Formula  Symmetry  Functional  Result
CdInPS  R3m  r2SCAN+rVV10  unit cell volume (hexagonal axes, Z = 3) 303.5 Å³
tetragonal tricopper silicide  P4/mmm, #123  r2SCAN meta-GGA  conventional cell volume (4 atoms) 47.30 Å³